Computed values

According to r2SCAN+U+rVV10, Sn$_{2}$VBr$_{6}$ [P2$_{1}$/c, No. 14] has an effective density of states in the valence band at 300 K of 9.2e+20 cm⁻³, a splitting between the top valence band and the next same-spin band of 0.00 eV and an energy distance to the opposite-spin VBM of 0.98 eV. According to r2SCAN+rVV10, Rb2PuSe3 [C2/m] has an effective density of states in the valence band at 300 K of 3.3e+20 cm⁻³, a splitting between the top valence band and the next same-spin band of 0.00 eV and an energy distance to the opposite-spin VBM of 0.37 eV.